Simulation summary

We ran r²SCAN+rVV10 on CaSn4Te5 (space group Immm) and found that its bulk elastic modulus is 46 GPa.
We ran r²SCAN+rVV10 on Pd₃Cs₂Se₄ (space group Fmmm) and found that its bulk elastic modulus is 26 GPa.
When half-Heusler NiYSb is calculated with r²SCAN+rVV10, the bulk elastic modulus is 101 GPa.
When MnCo₃Te₄ (space group P4̄3m) is calculated with r2SCAN, the bulk elastic modulus is 27 GPa.
We ran r2SCAN on MnN₂ (space group P4̄m2) and found that its bulk elastic modulus is 47 GPa.
We ran r2SCAN on Pd₁₃Ge₂ (space group P1̄) and found that its bulk elastic modulus is 167 GPa.
We ran r²SCAN+U on LaLuV2O6 (space group P21) and found that its bulk elastic modulus is 185 GPa.
When VW5Mo4 (space group P4/mmm) is calculated with r2SCAN, the bulk elastic modulus is 290 GPa.
When SnSc₃N (space group Cmmm) is calculated with r2SCAN, the bulk elastic modulus is 106 GPa.
We ran PBEsol+D3 on ZnSb₂S (space group R3m) and found that its bulk elastic modulus is 46 GPa.
When Bi₂Sr₂O₂Te₃ (space group C2/m) is calculated with MACE-MPA-0 (machine-learned potential), the bulk elastic modulus is 26 GPa.
We ran r2SCAN on NiSc (space group Pm3̄m) and found that its bulk elastic modulus is 117 GPa.